NbCr7 (space group I4/mmm) by HSE06 (remark: doubtful: a missing or small moment may come from starting with too little spin, or none) => formation energy from the elements 0.98 eV/atom
Sc8CN3S3 (space group R-3m, rhombohedral) by r2SCAN => formation energy from the elements -1.84 eV/atom
SrFeCmHfO6 (space group F-43m) by r²SCAN+U => formation energy from the elements -3.05 eV/atom
Co6ZnP4 (space group P-6m2, hexagonal) by r2SCAN => formation energy from the elements -0.41 eV/atom
CaIn2TiO6 (space group Pc, monoclinic) by r2SCAN => formation energy from the elements -2.62 eV/atom
MgFe2Al2HfV2O12 (space group P1, triclinic) by r²SCAN+U => formation energy from the elements -2.75 eV/atom
Mg2Nb2Sc (space group I4/mmm) by optPBE-vdW => formation energy from the elements 0.15 eV/atom
Rb2Mg2PSb (space group P4mm) by TPSS => formation energy from the elements -0.62 eV/atom
CsBe2AcF8 (space group R-3, rhombohedral) by r2SCAN => formation energy from the elements -3.75 eV/atom
PtSi4 (space group Ccce) by MS-B86bl => formation energy from the elements -0.17 eV/atom
IrRh2Pt (space group I-4m2, tetragonal) by SevenNet-0 (machine-learned potential) => formation energy from the elements 0.00 eV/atom
LiMnPO5 (space group P-1, triclinic) by PBEsol => formation energy from the elements -2.14 eV/atom
Rh2CoAl4 (space group P4/mmm, tetragonal) by MACE-MPA-0 (machine-learned potential) => formation energy from the elements -0.79 eV/atom
CsCdAsBr6 (space group P312, trigonal) by r²SCAN+rVV10 => formation energy from the elements -0.98 eV/atom
Sc2NaCuO4 (space group R-3m, rhombohedral), 1 + 1 superlattice by PBEsol => formation energy from the elements -2.56 eV/atom
ordered RhAl0.5In0.5 (space group P-3m1, trigonal) by PBEsol => formation energy from the elements -0.71 eV/atom